Calculated properties

Hf₂Pd₂GaBi (I4̄2d) by r²SCAN => static dielectric constant 24.0
Sc₃In₂Ga (P4/mmm) by r²SCAN => electronic density of states at the Fermi level N(E_F) 0.56 per eV per atom